DFT results

We ran r2SCAN on CaYPdAu in #216 and found that its interband ε2 (3 eV) is 5.8 and its interband ε2 (5 eV) is 6.0.

When Ca2Ir2B in Immm is calculated with r2SCAN, the interband ε2 (0.5 eV) is 44, the interband ε2 (0.75 eV) is 19, the interband ε2 (1 eV) is 16, the interband ε2 (1.25 eV) is 12, the interband ε2 (1.5 eV) is 9.9 and the interband ε2 (2 eV) is 11.

We ran r2SCAN on CaRh$_3$GeSi in #187 and found that its interband ε2 (0.5 eV) is 46, its interband ε2 (0.75 eV) is 16, its interband ε2 (1 eV) is 20, its interband ε2 (1.25 eV) is 23, its interband ε2 (1.5 eV) is 22 and its interband ε2 (2 eV) is 17.

When Y$_6$Ru$_2$In in #71 is calculated with r2SCAN, the interband ε2 (0.5 eV) is 54, the interband ε2 (0.75 eV) is 35, the interband ε2 (1 eV) is 35, the interband ε2 (1.25 eV) is 32, the interband ε2 (1.5 eV) is 27 and the interband ε2 (2 eV) is 21.

When Cu$_2$Au$_3$Zn$_3$ in #189 is calculated with r2SCAN, the interband ε2 (3 eV) is 8.9 and the interband ε2 (5 eV) is 5.5.

We ran r2SCAN on MoCr2 in Fd-3m and found that its interband ε2 (0.5 eV) is 99, its interband ε2 (0.75 eV) is 53, its interband ε2 (1 eV) is 42, its interband ε2 (1.25 eV) is 43, its interband ε2 (1.5 eV) is 44 and its interband ε2 (2 eV) is 42.

We ran r2SCAN on Ru$_5$Ir in #8 and found that its interband ε2 (3 eV) is 33 and its interband ε2 (5 eV) is 9.2.

When Ag$_2$Zn$_3$ in #71 is calculated with r2SCAN, the interband ε2 (3 eV) is 6.8 and the interband ε2 (5 eV) is 2.8.

We ran r2SCAN on In8Ga3Bi2 in C2/m and found that its interband ε2 (3 eV) is 8.3 and its interband ε2 (5 eV) is 2.1.

We ran r2SCAN on EuZrSe$_3$ in #62 and found that its interband ε2 (3 eV) is 9.2 and its interband ε2 (5 eV) is 8.6.

When Fe$_5$Ge in #65 is calculated with r2SCAN, the interband ε2 (0.5 eV) is 67, the interband ε2 (0.75 eV) is 52, the interband ε2 (1 eV) is 36, the interband ε2 (1.25 eV) is 26, the interband ε2 (1.5 eV) is 23 and the interband ε2 (2 eV) is 17.

We ran r2SCAN on LaRu2GeAs in I4mm and found that its interband ε2 (0.5 eV) is 17, its interband ε2 (0.75 eV) is 23, its interband ε2 (1 eV) is 19, its interband ε2 (1.25 eV) is 13, its interband ε2 (1.5 eV) is 13 and its interband ε2 (2 eV) is 16.

When RuRh2Al8 in Immm is calculated with r2SCAN, the interband ε2 (0.5 eV) is 37, the interband ε2 (0.75 eV) is 22, the interband ε2 (1 eV) is 15, the interband ε2 (1.25 eV) is 12, the interband ε2 (1.5 eV) is 11 and the interband ε2 (2 eV) is 12.

We ran r2SCAN on LaAg$_4$Zn in #216 and found that its interband ε2 (0.5 eV) is 46, its interband ε2 (0.75 eV) is 53, its interband ε2 (1 eV) is 37, its interband ε2 (1.25 eV) is 29, its interband ε2 (1.5 eV) is 39 and its interband ε2 (2 eV) is 19.

We ran r2SCAN on Mg$_3$Ag$_5$In in #193 and found that its interband ε2 (0.5 eV) is 102, its interband ε2 (0.75 eV) is 50, its interband ε2 (1 eV) is 37, its interband ε2 (1.25 eV) is 36, its interband ε2 (1.5 eV) is 35 and its interband ε2 (2 eV) is 18.

We ran r2SCAN on PtTi$_4$S$_8$ in #12 and found that its interband ε2 (0.5 eV) is 33, its interband ε2 (0.75 eV) is 30, its interband ε2 (1 eV) is 26, its interband ε2 (1.25 eV) is 14, its interband ε2 (1.5 eV) is 11 and its interband ε2 (2 eV) is 11.

When La$_5$SbS$_4$ in #71 is calculated with r²SCAN+rVV10, the interband ε2 (3 eV) is 4.2 and the interband ε2 (5 eV) is 4.6.

When Sr2Zn4InGe3 in P-4m2 is calculated with r2SCAN, the interband ε2 (3 eV) is 21 and the interband ε2 (5 eV) is 6.2.

We ran r2SCAN on CaTi$_2$Pt$_2$ in #139 and found that its interband ε2 (0.5 eV) is 54, its interband ε2 (0.75 eV) is 45, its interband ε2 (1 eV) is 24, its interband ε2 (1.25 eV) is 22, its interband ε2 (1.5 eV) is 14 and its interband ε2 (2 eV) is 15.

We ran r2SCAN on TiZnSb in #129 and found that its interband ε2 (0.5 eV) is 12, its interband ε2 (0.75 eV) is 14, its interband ε2 (1 eV) is 15, its interband ε2 (1.25 eV) is 15, its interband ε2 (1.5 eV) is 20 and its interband ε2 (2 eV) is 19.

When Ca$_3$LaGa$_4$ in #123 is calculated with r2SCAN, the interband ε2 (0.5 eV) is 33, the interband ε2 (0.75 eV) is 27, the interband ε2 (1 eV) is 19, the interband ε2 (1.25 eV) is 19, the interband ε2 (1.5 eV) is 21 and the interband ε2 (2 eV) is 19.

We ran r2SCAN on SrRuZnP in #129 and found that its interband ε2 (0.5 eV) is 26, its interband ε2 (0.75 eV) is 16, its interband ε2 (1 eV) is 20, its interband ε2 (1.25 eV) is 24, its interband ε2 (1.5 eV) is 20 and its interband ε2 (2 eV) is 13.

We ran r2SCAN on La$_2$Pt$_4$Ga$_3$Sb in #115 and found that its interband ε2 (3 eV) is 8.2 and its interband ε2 (5 eV) is 8.4.

When La3PtCu2In3 in P-62m is calculated with r2SCAN, the interband ε2 (3 eV) is 11 and the interband ε2 (5 eV) is 7.6.